Q: What does r2SCAN+rVV10 give for Cs2NaVCl6 (space group Fm-3m) (remark: the magnetic order is undecided)?
A: The total magnetic moment is 2.0 μB/formula unit.

Task: estimate the DFT-LDA result for Li2MnBr2Cl2 (space group Pmm2) (remark: another spin order may be lower).
Answer: total magnetic moment per formula unit 5.00 μ_B

Q: What does DFT (PBE) give for Rb3Au7 (space group Cmmm)?
A: The net moment is 0.00 μB/formula unit.

Task: estimate the DFT-LDA result for Fe2GaB2 (space group Cmmm).
Answer: total magnetic moment per formula unit 2.35 μB

Task: estimate the DFT (r2SCAN) result for MnTaO4 (space group I41md).
Answer: magnetic moment per formula unit 4.00 μB

Q: What does DFT (r2SCAN) give for LiCuO2 (space group C2/m)?
A: The magnetic moment is 0.00 μB per formula unit.

Q: What does hybrid DFT (HSE06) give for Tb2O3 (space group P-3m1) (remark: other calculations of this phase find no net moment)?
A: The total spin moment is 12.0 μB/formula unit.

Q: What does DFT (r2SCAN) give for Pd6Te (space group R-3m)?
A: The total magnetic moment per formula unit is 0.00 μ_B.

Task: estimate the MS-B86bl result for Co2Cu3In5 (space group P3m1) (remark: another spin order may be lower).
Answer: net magnetic moment 2.92 μB/formula unit

Task: estimate the DFT (r2SCAN) result for TlNi2S3 (space group P-3m1).
Answer: total magnetic moment per formula unit 0.00 μB

Task: estimate the r2SCAN+rVV10 result for OsSiS (space group Pmn21).
Answer: magnetic moment 0.00 μB per formula unit

Task: estimate the DFT (r2SCAN) result for InZr2AsS2 (space group P-3m1).
Answer: magnetic moment 0.00 μB/formula unit